- scheelite-type calcium molybdate (CaMoO4) (I41/a): r2SCAN directionally averaged linear coefficient of thermal expansion (CTE) at 300 K 11.64 ppm/°C, average Grüneisen parameter at 300 K 1.241, heat capacity Cp at 300 K 113.76 J/(mol K), entropy (298.15 K) 118.62 J/(mol K) [observed: linear thermal expansion coefficient 15.9 10⁻⁶/K (scheelite, polycrystal, 298 to 1123 K, dilatometry), Grüneisen parameter 0.884 (293 K, Hill average from single-crystal elastic constants), heat capacity 114.2 J/(mol K) (296.43 K), standard entropy 29.3 cal/(mol K) (298 K)]